YF3 (space group P-3c1, #165) by DD-r²SCANH with spin-orbit coupling → excess of the least direct gap over the band gap by DD-r2SCANH 0.00 eV
Ag2CuAsO4 (space group P1, #1) by DD-r²SCANH with spin-orbit coupling → excess of the least direct gap over the band gap by DD-r2SCANH 0.57 eV
ScAlF6 (space group R-3, #148) by DD-r²SCANH → excess of the least direct gap over the band gap by DD-r2SCANH 0.00 eV
Ag3TaTe4 (space group P-43m, #215) by DD-r²SCANH with spin-orbit coupling → excess of the least direct gap over the band gap by DD-r2SCANH 0.49 eV
orthorhombic Ba2SiO4 by DD-r²SCANH with spin-orbit coupling → excess of the least direct gap over the band gap by DD-r2SCANH 0.02 eV
Ag3CuI4 (space group P-43m, #215) by DD-r²SCANH with spin-orbit coupling → excess of the least direct gap over the band gap by DD-r2SCANH 0.00 eV
Ba2LuNbO6 (space group Fm-3m) by DD-r²SCANH with spin-orbit coupling → excess of the least direct gap over the band gap by DD-r2SCANH 0.00 eV
GaO (space group Imm2) by DD-r²SCANH with spin-orbit coupling → excess of the least direct gap over the band gap by DD-r2SCANH 0.00 eV